Computed values

YScIn2N4(110) slab (space group P4mm, #99), 4.7 Å thick layer by HSE06 hybrid DFT => surface electron affinity 2.67 eV
Zr2Mo (space group C2/m, #12) by r2SCAN meta-GGA => states at the Fermi level 1.08 per eV per atom
Fm-3m Ag(111) on P63/mmc BN(0001) by r2SCAN+rVV10 (remark: this method failed a lab check: work of separation) => work of separation 0.460 J/m²
Sc2HfAl3 (space group Imma, #74) by r2SCAN meta-GGA => magnetic moment 0.13 μB/atom
SnSi7C8 (space group R3m), +2% biaxial strain in the (0001) plane by GFN1-xTB (tight binding) => electron effective mass 0.74 m_e
TiAgCuAl(110) slab (space group P4mm, #99), 8.0 Å thick layer by DFT (PBEsol) => work function 4.17 eV
YbU(BO3)2 (space group R-3, #148) by r2SCAN+U => permittivity at 633 nm (ε1) 3.7, permittivity at 633 nm (ε2) 0.04
Sm5Co7BH9 (space group P4/nmm, #129) by r2SCAN meta-GGA (remark: 4f moments left out; the magnetic order is undecided) => largest atomic moment 2.10 μB, magnetisation 0.52 T, size of the spin polarisation at Fermi level 46 %, lead of parallel spins over the best other order 0.0 meV per magnetic atom